Compound; Symmetry; Method; Theoretical band gap Eg [eV]
K3Ag3BiP; R3m; hybrid DFT (HSE06); 1.74